| crystal | space group | system | theory | result |
|---|---|---|---|---|
| V2O9Se2 | P2_1/c, no. 14 | vanadium monovacancy (v_V), on the 4e position, fractional coordinates 0.39, 0.13, 0.63 | HSE06 | transition level above valence band (+3/+2) 0.27 eV; transition level below conduction band (+3/+2) 3.03 eV; transition level above valence band (+2/+1) 1.43 eV; transition level below conduction band (+2/+1) 1.87 eV; transition level above valence band (+1/-1) 1.96 eV; transition level below conduction band (+1/-1) 1.34 eV |
| YZnPO | R-3m | P on O's site | HSE06 | transition level above valence band (0/-1) 0.02 eV; transition level below conduction band (0/-1) 2.02 eV |
| Be2GeSiAs4 | I-4 | Ce on Ge's site | r²SCAN with HSE06 band edges | transition level above valence band (0/-1) 0.69 eV; transition level below conduction band (0/-1) 0.57 eV |
| Tl3Cu3Ta2S8 | C2 | Cu vacancy, site 4c at 0.13 0.25 0.68 | r²SCAN+rVV10 with HSE06 band edges | transition level above valence band (0/-1) 0.07 eV; transition level below conduction band (0/-1) 2.55 eV |
| TiZrS4 | C2/m, no. 12 | Ti monovacancy (VTi) | HSE06 | transition level above valence band (0/-2) 0.76 eV; transition level below conduction band (0/-2) 0.35 eV; transition level above valence band (-2/-4) 0.96 eV; transition level below conduction band (-2/-4) 0.16 eV |
| monoclinic ZrO2 | P2_1/c, no. 14 | F–Nb defect pair (FO–NbZr) | HSE06 | transition level above valence band (+2/+1) 3.48 eV; transition level below conduction band (+2/+1) 1.73 eV; transition level above valence band (+1/0) 4.08 eV; transition level below conduction band (+1/0) 1.13 eV |
| γ-WBi2O6 | - | interstitial Bi (Bi_i) | HSE06 | transition level above valence band (+5/+3) 1.14 eV; transition level below conduction band (+5/+3) 2.21 eV; transition level above valence band (+3/+1) 2.64 eV; transition level below conduction band (+3/+1) 0.72 eV |
| AgC6F5 | Cmcm, no. 63 | O-for-F substitution (OF), 8g (0.24, 0.4, 0.25) | HSE06 | transition level above valence band (0/-1) 1.97 eV; transition level below conduction band (0/-1) 2.03 eV |